HgZn₂In₂I₆ in P1̄
functional: r2SCAN+rVV10
5p orbital population per In atom (occupied states): 1.1
5p orbital population per I atom (occupied states): 5.4
I 5p-band center vs. VBM (occupied states): -2.38 eV